Computed values

Ba2Sr4PbBiON (Pmmm) by r2SCAN+rVV10 -> cell volume V (10 atoms) 295.8 Å³
alpha-TeI (P-1) by r2SCAN+rVV10 -> cell volume V (16 atoms) 624.3 Å³
tsumoite (BiTe) by PET-MAD-S 1.6+D3(BJ) (machine-learned potential) -> cell volume V (Z = 6) 417.6 Å³
Rb₂MgH₄ (I4/mmm, tetragonal) by MACE-MPA-0 (machine-learned potential) -> cell volume V 248.4 Å³, number of atoms in the cell 14
C4H9NO2Se (P-1) by r2SCAN+D3(BJ) -> cell volume V (34 atoms) 301.0 Å³, volume per atom 8.852 Å³
CaPb₄Te₅ (I4/m, tetragonal) by PET-OMat-S (machine-learned potential) -> cell volume V 700.1 Å³, number of formula units Z 2
Ta2Mo2S7Se (P3m1) by PBE+D3(BJ) -> cell volume V 220.3 Å³, number of formula units Z 1, volume per atom 18.36 Å³
LiAg₃TiSe₂S₂ (Cmm2, orthorhombic) by r2SCAN+D3(BJ)-ATM -> cell volume V 427.2 Å³, number of formula units Z 2
MnPd3Cu (C2/c) by r2SCAN -> cell volume V 285.2 Å³, number of atoms in the cell 20, volume per atom 14.26 Å³
CsLaIn₂Br₆ (R3, rhombohedral) by r2SCAN+rVV10 -> cell volume V (hexagonal axes) 1172 Å³, number of atoms in the cell 30
B₂O₃ (P6̄, hexagonal) by r2SCAN -> cell volume V (35 atoms) 551.9 Å³
C15 NdPt₂ by revTPSS -> cell volume V 456.5 Å³, number of formula units Z 8
PbCrF₆ (R3̄, rhombohedral) by PET-OMat-S (machine-learned potential) -> cell volume V (hexagonal axes) 425.4 Å³, number of atoms in the cell 24, volume per atom 17.73 Å³
SiSSe (Ima2, orthorhombic) by PET-OMat-S+D3(BJ) (machine-learned potential) -> cell volume V 309.4 Å³, number of atoms in the cell 12
TiAgSn (F4̄3m, cubic) by HSE06 (remark: not the ground state) -> cell volume V (12 atoms) 255.0 Å³, volume per atom 21.25 Å³
Hf4BC3 (Pm-3m) by BLYP -> cell volume V 106.8 Å³, number of formula units Z 1